Simulation summary

Compound	Space group	System	Theory	Result	experiment
tetragonal YbMnSb₂	P4/nmm, no. 129	-	r2SCAN	cohesive energy per atom 3.29 eV/atom; total density of states (TDOS) at E_F 0.42 per eV per atom; unenhanced Sommerfeld coefficient γ 4.00 mJ/(mol K²); density ρ 7.90 g cm⁻³; formation energy with SOC -0.704 eV/atom	-
PrCrGe3	P63/mmc	-	r2SCAN	heat capacity at 50 K and constant volume 39.5 J/(mol K); heat capacity at 100 K and constant volume 83.5 J/(mol K); heat capacity at 200 K and constant volume 111.5 J/(mol K); heat capacity at 298 K and constant volume 118.5 J/(mol K); heat capacity at 600 K and constant volume 123.0 J/(mol K); heat capacity at 1000 K and constant volume 124.0 J/(mol K)	-
tetragonal CoGe₃	I4₁/acd, no. 142	-	r2SCAN	formation energy relative to the convex hull 140 meV atom⁻¹; cohesive energy per atom 4.00 eV/atom; total density of states (TDOS) at E_F 0.37 per eV per atom; unenhanced Sommerfeld coefficient γ 3.52 mJ/(mol K²); density ρ 7.42 g cm⁻³	-
orthorhombic Na₂Al₂Si₃O₁₀·2H₂O	Fdd2, no. 43	-	r2SCAN	phonon contribution to the entropy (T = 50 K) 23 J/(mol K); phonon contribution to the entropy (T = 100 K) 90 J/(mol K); phonon contribution to the entropy (T = 200 K) 230 J/(mol K); phonon contribution to the entropy (T = 298 K) 352 J/(mol K); phonon contribution to the entropy (T = 600 K) 639 J/(mol K); phonon contribution to the entropy (T = 1000 K) 890 J/(mol K)	standard entropy 360 J/(mol K) for Na2Al2Si3O10(H2O)2 (natrolite, 298 K)
hexagonal thallous phosphate (Tl3PO4)	P6₃, no. 173	-	r2SCAN	heat capacity at 50 K and constant volume 75.2 J/(mol K); heat capacity at 100 K and constant volume 106.4 J/(mol K); heat capacity at 200 K and constant volume 136.8 J/(mol K); heat capacity at 298 K and constant volume 155.2 J/(mol K); heat capacity at 600 K and constant volume 182.4 J/(mol K); heat capacity at 1000 K and constant volume 192.8 J/(mol K)	heat capacity 163.76 J/(mol K) (298 K)
rhombohedral Ni₂Se₃	R3̄c, no. 167	-	PBEsol+DMFT	Sommerfeld parameter γ 8.120 mJ/(mol K²)	-
monoclinic V₂CrPd₈	C2/m, no. 12	-	r2SCAN	formation energy relative to the convex hull 19 meV atom⁻¹; cohesive energy per atom 4.37 eV/atom; total density of states (TDOS) at E_F 0.67 per eV per atom; unenhanced Sommerfeld coefficient γ 17.5 mJ/(mol K²); density ρ 10.36 g cm⁻³	-
tetragonal MgCoGa	P4₁22, no. 91	double counting: fixed, bands: pbesol, kelvin: 600	PBEsol+DMFT at 600 K with a fixed double counting	DMFT magnetic-ion character of the band-edge states (lesser of the two edge values, 0 if there is no gap or a broad band defines it) 0.00 %; electronic heat capacity coefficient by DMFT 12.15 mJ/(mol K²)	-